[r2SCAN] CsRbLi2Se2 in P4mm: cell volume = 168.3 Å³, number of atoms in the cell = 6
[r2SCAN] LaAu2In in P63/mmc: unit cell volume (Z = 2) = 190.8 Å³
[r2SCAN+rVV10] Ba2CuScO4 in P4/mmm: volume of the unit cell (Z = 1) = 134.2 Å³
[r2SCAN+rVV10] RbK3Na2As2 in P3m1: unit-cell volume = 260.2 Å³, number of formula units Z = 1
[WC] LaNi2P2 in I4/mmm: cell volume = 150.7 Å³, number of atoms in the cell = 10
[AM05] HfO2 in P42/nmc: cell volume = 65.62 Å³, number of atoms in the cell = 6
[PET-OMAD-S (machine-learned potential)] Li2SiO3 in Cmc2_1: unit-cell volume (Z = 4) = 235.5 Å³
[r2SCAN] Sc3AlO in Pm-3m: volume of the unit cell (Z = 1) = 83.50 Å³
[r2SCAN] Ge7SiO16 in Fmmm: unit cell volume = 874.6 Å³, number of formula units Z = 4
[PBEsol] Na6PBi in P-6m2: conventional cell volume (8 atoms) = 214.0 Å³
[rVV10] Sn3Ge2 in R-3m: volume of the unit cell (hexagonal axes) = 388.5 Å³, number of formula units Z = 3
[PBE] Ni5Au3 in I4/mmm: unit cell volume = 217.6 Å³, number of atoms in the cell = 16
[HSE06] InScO2 in R-3m: cell volume V (hexagonal axes, 12 atoms) = 182.9 Å³, volume per atom = 15.25 Å³
[PBEsol] SrY2Al9 in R-3m: cell volume (hexagonal axes) = 717.3 Å³, number of formula units Z = 3
[r2SCAN] K4SiGeAs4 in I222: unit cell volume (20 atoms) = 605.1 Å³, volume per atom = 30.25 Å³
[r2SCAN] SrIrAs in P63/mmc: cell volume V = 139.4 Å³, number of formula units Z = 2
[PBE+D3] CuAu-ordered CuInTe2 in P-4m2: unit cell volume (4 atoms) = 122.2 Å³
[LDA] MgLaYAl in F-43m: unit-cell volume = 403.6 Å³, number of atoms in the cell = 16, volume per atom = 25.22 Å³
[PBEsol] Sr4As2ClBr in P2/m: unit cell volume = 248.5 Å³, number of formula units Z = 1
[r2SCAN] TaV2C2 in C2/m: conventional cell volume (Z = 16) = 888.0 Å³
[PBEsol] Pb2Mg6Se4Te3S in Fmm2: unit cell volume = 1978 Å³, number of formula units Z = 4
[LDA] Hf2RuNiSi2 in R-3m: unit cell volume (hexagonal axes) = 298.7 Å³, number of atoms in the cell = 18
[SevenNet-l3i5 (machine-learned potential)] WRuIr2 in Ama2: conventional cell volume = 235.3 Å³, number of formula units Z = 4
[AM05] HfTi2ZrO8 in Amm2: unit cell volume = 250.0 Å³, number of atoms in the cell = 24